DFT results

[PET-OMat, harmonic, on a structure that the potential relaxed and DFT didn't] trigonal MnTi2GeO6 [P-3, trigonal]: lowest zone-center optical phonon frequency (MLIP, imaginary shown as negative) = 74 cm⁻¹, highest zone-centre mode wavenumber from an ML force field neglecting LO/TO splitting = 701 cm⁻¹, phonon ω_min over cell-doubling q (ML potential, < 0 if imaginary) = 40 cm⁻¹, imaginary soft-mode frequency from an ML potential (most negative value, 0 if none) = 0 cm⁻¹, maximum phonon frequency (machine-learning potential) = 704 cm⁻¹, first moment of the normalised phonon DOS from a machine-learned potential = 339 cm⁻¹
[PET-OMat, harmonic, on a structure that the potential relaxed and DFT didn't] CuCoB2O5 [C2/c]: lowest zone-center optical phonon frequency (MLIP, imaginary shown as negative) = 46 cm⁻¹, highest zone-centre mode wavenumber from an ML force field neglecting LO/TO splitting = 1390 cm⁻¹, phonon ω_min over cell-doubling q (ML potential, < 0 if imaginary) = 29 cm⁻¹, imaginary soft-mode frequency from an ML potential (most negative value, 0 if none) = 0 cm⁻¹, maximum phonon frequency (machine-learning potential) = 1390 cm⁻¹, first moment of the normalised phonon DOS from a machine-learned potential = 515 cm⁻¹
[PET-MAD, harmonic, on a structure that the potential relaxed and DFT didn't] monoclinic In4WO5 [P21/c, monoclinic]: lowest zone-center optical phonon frequency (MLIP, imaginary shown as negative) = 8 cm⁻¹, highest zone-centre mode wavenumber from an ML force field neglecting LO/TO splitting = 907 cm⁻¹, phonon ω_min over cell-doubling q (ML potential, < 0 if imaginary) = -8 cm⁻¹, imaginary soft-mode frequency from an ML potential (most negative value, 0 if none) = -8 cm⁻¹, maximum phonon frequency (machine-learning potential) = 907 cm⁻¹
[PET-MAD, harmonic, on a structure that the potential relaxed and DFT didn't] orthorhombic YZnGaO4 [Pnma, orthorhombic]: lowest zone-center optical phonon frequency (MLIP, imaginary shown as negative) = 61 cm⁻¹, highest zone-centre mode wavenumber from an ML force field neglecting LO/TO splitting = 707 cm⁻¹, phonon ω_min over cell-doubling q (ML potential, < 0 if imaginary) = 43 cm⁻¹, imaginary soft-mode frequency from an ML potential (most negative value, 0 if none) = 0 cm⁻¹, maximum phonon frequency (machine-learning potential) = 729 cm⁻¹, first moment of the normalised phonon DOS from a machine-learned potential = 326 cm⁻¹
[a learned potential, harmonic, on a structure that the potential relaxed and DFT didn't] trigonal GaSiO3 [P-31m, trigonal]: lowest zone-center optical phonon frequency (MLIP, imaginary shown as negative) = 195 cm⁻¹, highest zone-centre mode wavenumber from an ML force field neglecting LO/TO splitting = 851 cm⁻¹, phonon ω_min over cell-doubling q (ML potential, < 0 if imaginary) = 57 cm⁻¹, imaginary soft-mode frequency from an ML potential (most negative value, 0 if none) = 0 cm⁻¹, maximum phonon frequency (machine-learning potential) = 975 cm⁻¹, first moment of the normalised phonon DOS from a machine-learned potential = 502 cm⁻¹